First-principles data

zinc-blende GeSn by SevenNet-0 (machine-learned potential) => unit cell volume 240.0 Å³, number of formula units Z 4, volume per atom 30.00 Å³